1. MgAuZn [Cmcm]: r2SCAN current spin polarisation (positive for majority spin) 0.00 %, minimum directional plasma frequency 5.30 eV, maximum plasma frequency over all directions 7.97 eV, ρλ 11.4 10⁻¹⁶ Ω m², ρ_0λ along the optimal transport axis 9.5 10⁻¹⁶ Ω m², worst-axis ρλ product 16.8 10⁻¹⁶ Ω m²
2. IrAl4 [Cmmm]: r2SCAN current spin polarisation (positive for majority spin) 0.00 %, minimum directional plasma frequency 2.79 eV, maximum plasma frequency over all directions 5.97 eV, ρλ 19.8 10⁻¹⁶ Ω m², ρ_0λ along the optimal transport axis 12.6 10⁻¹⁶ Ω m², worst-axis ρλ product 40.6 10⁻¹⁶ Ω m²